As1 Co2 La1 N1 (Cmcm) / DFT-r2SCAN / states at the Fermi level per eV per atom of its element (La 5d): 0.18 / states at the Fermi level per eV per atom of its element (La 4f): 0.080 / states at the Fermi level per eV per atom of its element (Co 3d): 0.96 / states at the Fermi level per eV per atom of its element (As 4s): 0.016 / states at the Fermi level per eV per atom of its element (As 4p): 0.18 / states at the Fermi level per eV per atom of its element (N 2p): 0.19
Ca1 Cu2 Ga1 (R-3m) / DFT-r2SCAN / states at the Fermi level per eV per atom of its element (Ca 3d): 0.32 / states at the Fermi level per eV per atom of its element (Cu 3d): 0.11 / states at the Fermi level per eV per atom of its element (Ga 4s): 0.035 / states at the Fermi level per eV per atom of its element (Ga 4p): 0.66
Cr3 Ga1 (Fm-3m) / DFT-r2SCAN / states at the Fermi level per eV per atom of its element (Cr 3d): 0.16 / states at the Fermi level per eV per atom of its element (Ga 4s): 0.030 / states at the Fermi level per eV per atom of its element (Ga 4p): 0.049
In1 Ti1 (Pmma) / DFT-r2SCAN / states at the Fermi level per eV per atom of its element (Ti 3d): 0.75 / states at the Fermi level per eV per atom of its element (In 5s): 0.028 / states at the Fermi level per eV per atom of its element (In 5p): 0.16
LaAuZnIn (F-43m) / DFT-r2SCAN / states at the Fermi level per eV per atom of its element (La 5d): 0.51 / states at the Fermi level per eV per atom of its element (La 4f): 0.17 / states at the Fermi level per eV per atom of its element (Au 5d): 0.068 / states at the Fermi level per eV per atom of its element (Zn 3d): 0.006 / states at the Fermi level per eV per atom of its element (In 5s): 0.11 / states at the Fermi level per eV per atom of its element (In 5p): 0.43
Co5 Hf1 P2 (Immm) / DFT-r2SCAN / states at the Fermi level per eV per atom of its element (Hf 5d): 0.21 / states at the Fermi level per eV per atom of its element (Co 3d): 0.69 / states at the Fermi level per eV per atom of its element (P 3p): 0.075
ThPo2Cl2 (C2/m) / r²SCAN+rVV10 / states at the Fermi level per eV per atom of its element (Th 6d): 0.13 / states at the Fermi level per eV per atom of its element (Th 5f): 0.11 / states at the Fermi level per eV per atom of its element (Po 6p): 0.37 / states at the Fermi level per eV per atom of its element (Cl 3p): 0.006
Cu1 Fe3 Sc2 (P6_3/mmc) / DFT-r2SCAN / states at the Fermi level per eV per atom of its element (Sc 3d): 0.51 / states at the Fermi level per eV per atom of its element (Fe 3d): 0.69 / states at the Fermi level per eV per atom of its element (Cu 3d): 0.15
Zr3Mn8In (P3m1) / DFT-r2SCAN / states at the Fermi level per eV per atom of its element (Zr 4d): 0.79 / states at the Fermi level per eV per atom of its element (Mn 3d): 0.50 / states at the Fermi level per eV per atom of its element (In 5s): 0.018 / states at the Fermi level per eV per atom of its element (In 5p): 0.26
In3 Ni2 Sr3 (Cmcm) / DFT-r2SCAN / states at the Fermi level per eV per atom of its element (Sr 4d): 0.35 / states at the Fermi level per eV per atom of its element (Ni 3d): 0.49 / states at the Fermi level per eV per atom of its element (In 5s): 0.036 / states at the Fermi level per eV per atom of its element (In 5p): 0.58
Ga2 Ni1 Sc5 (Pbam) / DFT-r2SCAN / states at the Fermi level per eV per atom of its element (Sc 3d): 0.76 / states at the Fermi level per eV per atom of its element (Ni 3d): 0.44 / states at the Fermi level per eV per atom of its element (Ga 4s): 0.013 / states at the Fermi level per eV per atom of its element (Ga 4p): 0.32
Rb6Au3O (R-3) / DFT-r2SCAN / states at the Fermi level per eV per atom of its element (Au 5d): 0.005 / states at the Fermi level per eV per atom of its element (O 2p): 0.11
Ca2 Ge3 In1 Zn4 (P-4m2) / DFT-r2SCAN / states at the Fermi level per eV per atom of its element (Ca 3d): 0.18 / states at the Fermi level per eV per atom of its element (Zn 3d): 0.010 / states at the Fermi level per eV per atom of its element (In 5s): 0.088 / states at the Fermi level per eV per atom of its element (In 5p): 0.27 / states at the Fermi level per eV per atom of its element (Ge 4s): 0.028 / states at the Fermi level per eV per atom of its element (Ge 4p): 0.26
Ag12 Mg3 Zn1 (P4/mmm) / DFT-r2SCAN / states at the Fermi level per eV per atom of its element (Ag 4d): 0.035 / states at the Fermi level per eV per atom of its element (Zn 3d): 0.003
Mg3 Rh4 Ta1 (Pmmm) / DFT-r2SCAN / states at the Fermi level per eV per atom of its element (Ta 5d): 0.49 / states at the Fermi level per eV per atom of its element (Rh 4d): 0.31
Co2 Te1 Y6 (Immm) / DFT-r2SCAN / states at the Fermi level per eV per atom of its element (Y 4d): 0.52 / states at the Fermi level per eV per atom of its element (Co 3d): 0.37 / states at the Fermi level per eV per atom of its element (Te 5s): 0.027 / states at the Fermi level per eV per atom of its element (Te 5p): 0.069